Calculated properties

Ce3CBi in Pm-3m, cubic
functional: DFT (r2SCAN)
volume: 26.0 Å³/atom

Mg2SrAs2 in I4/mmm, tetragonal
functional: DFT (r2SCAN)
hole mass (harmonic mean over directions): 0.435 m_e

SrPd3In2 in P63/mmc
functional: DFT (r2SCAN)
field gradient Vzz (Sr): -3.50 ×10²¹ V/m²
field gradient's asymmetry (Sr): 0.00
quadrupole coupling size (Sr): 25.8 MHz
highest NQR line (Sr): 4.30 MHz
field gradient Vzz (In): 10.1 ×10²¹ V/m²
field gradient's asymmetry (In): 0.00

Pt4Pd3Ta in I4/mmm, tetragonal
functional: DFT (r2SCAN)
mean Bader basin volume (Ta): 11.6 Å³
mean Bader basin volume (Pd): 14.5 Å³
mean Bader basin volume (Pt): 16.9 Å³

Ge2VF8 in P-1, triclinic
functional: r²SCAN+U+rVV10
largest spin moment within a sphere: 0.77 μB

TaCl3Br in Immm, orthorhombic, neutral missing Br atom, 30-atom cell
functional: vdW-DF-C09
net spin moment of the cell: 1 μB
largest spin moment on one atom: 0.397 μB

HfBa2Te2S2 in I4/mmm, tetragonal
functional: r²SCAN with spin–orbit coupling
remark: The undoped crystal's own electrons and holes change the coefficient by 10 μV/K or more up to 10¹⁸ per cm³ at 300 K, up to 10¹⁹ at 600 K and up to 10²⁰ at 900 K, and the second set's often at heavier doping and lower temperature too. Those values, of which some even have their sign reversed, hang on the gap, and on giving electrons and holes the same relaxation time. r2SCAN usually makes a gap too narrow. HSE06 gives these bands a gap of 0.56 eV
undoped conductivity over relaxation time (300 K): 0.015 ×10¹⁸ per Ω m s
undoped conductivity over relaxation time (600 K): 0.42 ×10¹⁸ per Ω m s
undoped conductivity over relaxation time (900 K): 1.6 ×10¹⁸ per Ω m s

Ni3(O2)4 in R-3, (10-11) surface, ending in 2 O over 2 Ni and, on the other side, ending in 2 O over Ni
functional: DFT (r2SCAN)
mean surface energy: 0.83 J/m²
mean tensile surface stress averaged over directions: 1.2 N/m

ordered Ga0.2Sc0.8N in I-4, tetragonal
functional: HISS
volume: 13.7 Å³/atom

ordered NbS1.5Te0.5, two-dimensional (2D) nanosheet, +0.8% uniaxial strain along a shortest lattice vector
functional: hybrid DFT (HSE06)
calculated band gap: 0.00 eV

Zr5Ge3 deposited on Si(111)
functional: r²SCAN with HSE06 band edges
electron barrier: 0.554 eV
hole barrier: 0.565 eV

W deposited on ZnSe(001)
functional: DFT (r2SCAN)
interface energy: 2.15 J/m²

Li4SeO5 in C2/c, monoclinic, C substituting for O, site 8f at 0.09 0.18 0.93
functional: hybrid DFT (HSE06)
transition level above valence band (+2/+1): 1.05 eV
transition level below conduction band (+2/+1): 3.75 eV
transition level above valence band (+1/0): 2.71 eV
transition level below conduction band (+1/0): 2.10 eV

amorphous C75B20Si5 at 2.945 g/cm³
functional: r²SCAN+rVV10
remark: a learned potential made the glass; this method failed its lab check; its conductivities tend to be low
Allen-Feldman thermal conductivity (100 K): 0.440 W/(m K)
Allen-Feldman thermal conductivity (150 K): 0.823 W/(m K)
Allen-Feldman thermal conductivity (200 K): 1.20 W/(m K)
Allen-Feldman thermal conductivity (250 K): 1.54 W/(m K)
Allen-Feldman thermal conductivity (400 K): 2.24 W/(m K)
Allen-Feldman thermal conductivity (500 K): 2.50 W/(m K)

Fe4La11Ge6 in C2/m, monoclinic
functional: DFT (r2SCAN)
states at the Fermi level: 0.43 per eV per atom

Bi3O7As in R3m, rhombohedral
functional: r²SCAN shifted to the HSE06 gap with spin–orbit coupling
refractive index at 589 nm (across c): 2.31
refractive index at 589 nm (along c): 2.42